Calculated properties

r2SCAN meta-GGA predicts that LaMgIr4 (F-43m, No. 216) has an imaginary dielectric function ε_2 (interband only) at 3 eV of 7.7 and an imaginary dielectric function ε_2 (interband only) at 5 eV of 9.2.

r2SCAN meta-GGA predicts that EuIr2Si2 (I4/mmm, No. 139) has an imaginary dielectric function ε_2 (interband only) at 0.5 eV of 54, an imaginary dielectric function ε_2 (interband only) at 0.75 eV of 43, an imaginary dielectric function ε_2 (interband only) at 1 eV of 23, an imaginary dielectric function ε_2 (interband only) at 1.25 eV of 21, an imaginary dielectric function ε_2 (interband only) at 1.5 eV of 19 and an imaginary dielectric function ε_2 (interband only) at 2 eV of 14.